Computed values

Within r2SCAN+rVV10, beta-HgCrO4 is found to have a density of 6.02 g/cm³, an energy above competing phases of 11 meV/atom and a cohesive energy of 3.99 eV/atom. In experiments on HgCrO4 (monoclinic), the density is 6.06 g/cm³ (298 K). Within r2SCAN, LaRh3Al2 [P6/mmm] is found to have a density of 7.97 g/cm³, an energy above competing phases of 94 meV/atom, a cohesive energy of 5.53 eV/atom and a states at Fermi level of 0.52 per eV per atom.